Cu2InGaTe4 in I-4 / strained cells' levels (r2SCAN, without spin-orbit coupling) / valence-band deformation potential 2.5 eV
CuAsTe2 in Pnma, temperature: 600, bands: hse06, carriers: holes, doping: 19 / strained cells' levels (r2SCAN, without spin-orbit coupling) / valence-band deformation potential 1.6 eV
ZnHfN2 in P3m1 / strained cells' levels (r2SCAN, without spin-orbit coupling) / valence-band deformation potential 1.3 eV